First-principles data

We ran GAM on Fe1 Mn2 Ti3 [#123] (remark: doubtful) and found that its lowest Γ-point phonon frequency excluding acoustic modes (imaginary reported as negative) is 112.7 1/cm.
When ReB2-type RuB$_2$ [#194] (-1% uniaxial strain parallel to [0001]) is calculated with HSE, the lowest Γ-point phonon frequency excluding acoustic modes (imaginary reported as negative) is 184.0 1/cm.